Calculated properties

- Nb2Mn3Ir [P63/mmc, No. 194], 193Ir Mössbauer spectrum: DFT-r2SCAN Ir isomer shift relative to Ir metal 1.78 mm/s
- Ca5Rh2Ag2 [Cmce]: DFT-r2SCAN Rh 4d PDOS per atom integrated over occupied states 9.0, barycentre of the filled part of the Rh 4d band referenced to the Fermi energy -1.70 eV, Ag 4d PDOS per atom integrated over occupied states 9.9, barycentre of the filled part of the Ag 4d band referenced to the Fermi energy -5.05 eV
- BeHg3S4 [P-43m, No. 215]: DFT-PBEsol softest optical mode frequency at q = 0 (negative if unstable) 26.10 1/cm, signed birefringence (nε − nω) 0.000
- EuO2 [C2/m, No. 12]: DFT-r2SCAN convex hull distance ΔE_hull 0.0 meV/atom, cohesive energy of the solid 5.27 eV/atom, volumetric mass density 7.43 g cm⁻³
- Si0.09375Ge0.90625/Zn0.875Cd0.125S0.5Se0.3125Te0.1875 grown on GaAs(110): HSE06 + SOC hole barrier from Si0.09375Ge0.90625 into Zn0.875Cd0.125S0.5Se0.3125Te0.1875 1.45 eV, computed energy gap of Si0.09375Ge0.90625 0.745 eV, computed energy gap of Zn0.875Cd0.125S0.5Se0.3125Te0.1875 2.18 eV
- RuB2/Ge (100) interface: DFT-r2SCAN specific interfacial energy 1.45 J/m2
- CaSb3F15 [P212121]: r2SCAN shifted to the HSE06 gap E_onset (direct absorption, α = 1/μm) 6.01 eV, computed energy difference ΔE (absorption onset minus band gap) 0.17 eV, E_onset (direct absorption, α = 10/μm) 6.08 eV, absorption coefficient at 589 nm from direct transitions 0.00 per μm, ideal PCE at 0.5 μm absorber thickness (direct transitions only) 0.0 %
- Cs3AcTa2O8 [P-3m1]: DFT-r2SCAN convex hull distance ΔE_hull 25 meV/atom, cohesive energy of the solid 6.04 eV/atom, volumetric mass density 5.91 g cm⁻³, ΔHf (incl. SOC) -2.876 eV/atom
- PbHg4S5 [I4/mmm]: N12 mean atomic volume 21.9 Å³/atom
- C9H11BBrF4FeO2Sb [P-1, No. 2]: r2SCAN+rVV10 convex hull distance ΔE_hull 154 meV/atom, cohesive energy of the solid 4.72 eV/atom, volumetric mass density 2.42 g cm⁻³, ΔHf (incl. SOC) -0.720 eV/atom
- Ba2MoN3 [Cmce, No. 64]: DFT-r2SCAN average QTAIM charge of Ba 1.37 e, average QTAIM charge of Mo 1.91 e, average QTAIM charge of N -1.55 e
- double perovskite Ba2CaTeO6: DFT-r2SCAN magnetization M 0.00 Bohr magnetons per atom
- RhNi6Cu [P4/mmm]: PET-OMat-S (machine-learned potential) softest optical mode frequency at q = 0 (negative if unstable) 137.1 1/cm
- orthorhombic dibismuth triselenide [Pnma, No. 62]: r2SCAN+rVV10 shortest Bi–Se bond length 2.72 Å
- YSc15Mo8O48 [Fmm2]: r2SCANh computed band gap with SOC 2.92 eV, volumetric mass density 4.53 g cm⁻³, energy relative to competing phases 65 meV/atom
- ZnInGaSnN4 [Pm, No. 6]: vdW-DF2 mean atomic volume 14.9 Å³/atom
- BaCu2O2 [I41/amd, No. 141], applied [100]–[001] shear of +1.5%: PET-OMat-S (machine-learned potential) softest optical mode frequency at q = 0 (negative if unstable) 41.92 1/cm
- ordered Hf0.5Ti0.5S2 [C2/m, No. 12], holes: HSE06 + SOC Seebeck coefficient α for a doping density of 1e+18/cm³ at 600 K 652 μV/K, Seebeck coefficient α for a doping density of 1e+19/cm³ at 600 K 455 μV/K, Seebeck coefficient α for a doping density of 1e+20/cm³ at 600 K 261 μV/K, Seebeck coefficient α for a doping density of 1e+21/cm³ at 600 K 96 μV/K
- film of rhombohedral InSe (0001) on BiCuS2 (100): r2SCAN+rVV10 with HSE06 band edges hole barrier from InSe into BiCuS2 -0.76 eV
- SrIr2O6 [P-31m, No. 162], (0001)-oriented surface, terminated by a half layer of Sr over 3 O: DFT-r2SCAN computed Eg(surface) 0.22 eV
- RbSrVBr6 [P-31c, No. 163]: DFT-HSE06 largest sphere-integrated V moment magnitude 1.85 Bohr magnetons
- Ti2VO2(PO4)2 [P21/c]: r2SCAN+U DOS effective mass md* of the conduction band 7.3 mₑ, CB effective density of states at 300 K 5e+20 cm⁻³, CB1–CB2 separation within the CBM spin channel 0.03 eV, hole effective mass mp* 41 mₑ, hole DOS effective mass 16 mₑ, Nv at 300 K 1.6e+21 cm⁻³
- CuGa3Cr8Se16 [P-4m2, No. 115]: PBEsol+DMFT at 600 K with a fixed double counting relative DMFT spectral weight of the magnetic ions at the poorer gap edge (taken as 0 for no gap or a gap set by a wide band) 0.00 %
- CaAu2O4 [I41/a]: DFT-r2SCAN maximum directional lattice thermal conductivity at 300 K from the Boltzmann transport equation with r2SCAN 11.99 W/(m K)